Calculated properties

AgCrSe2 [R3m]; r2SCAN+rVV10; m*_DOS,e 1.68 m_0; effective electron mass mn* in the direction of lowest mass 0.44 m_0; m*e along the heaviest axis 0.79 m_0; vertical energy gap from the conduction band edge to the next band up 0.94 eV; DOS effective mass md* for holes 1.38 m_0; hole effective mass in the lightest direction 0.88 m_0
Cd5Se4I2 [Pm]; DFT (r2SCAN); m*_DOS,e 0.16 m_0; effective electron mass mn* in the direction of lowest mass 0.16 m_0; m*e along the heaviest axis 0.19 m_0; vertical energy gap from the conduction band edge to the next band up 1.39 eV; DOS effective mass md* for holes 3.09 m_0; hole effective mass in the lightest direction 1.10 m_0